{"formula": "CsSbTe4", "sg": "P2_1/m, No. 11", "xc": "r2SCAN+rVV10", "net moment [μB/atom]": 0.00}
{"formula": "(100) HfMn4As2 surface", "sg": "P4_2/mnm, No. 136", "case": "10.4 Å film", "xc": "rVV10", "remark": "doubtful", "net moment [μB/atom]": 0.39}
{"formula": "BaCuO2 (barium cuprate)", "sg": "C2, No. 5", "xc": "r2SCAN+U+rVV10", "net moment [μB/atom]": 0.00}
{"formula": "Rb3RuOF5", "sg": "I4mm, No. 107", "xc": "r2SCAN meta-GGA", "net moment [μB/atom]": 0.00}